Calculated properties

When monoclinic La3Ni4Al2 (space group C2/m, monoclinic) is calculated with r2SCAN, the intraband plasma frequency is 2.87 eV, the rms Fermi velocity ⟨v_F²⟩^(1/2) is 2.86 ×10⁵ m/s, the figure of merit ρ0λ is 19.0 ×10⁻¹⁶ Ω m², the ħω_p,min is 2.38 eV, the maximum Drude plasma frequency is 3.40 eV and the ρ × λ (best axis) is 15.4 ×10⁻¹⁶ Ω m².
When ZrW4Mo5 (space group P4/mmm) is calculated with r2SCAN, the intraband plasma frequency is 5.25 eV, the rms Fermi velocity ⟨v_F²⟩^(1/2) is 6.17 ×10⁵ m/s, the figure of merit ρ0λ is 12.1 ×10⁻¹⁶ Ω m², the ħω_p,min is 4.20 eV, the maximum Drude plasma frequency is 5.71 eV and the ρ × λ (best axis) is 10.4 ×10⁻¹⁶ Ω m².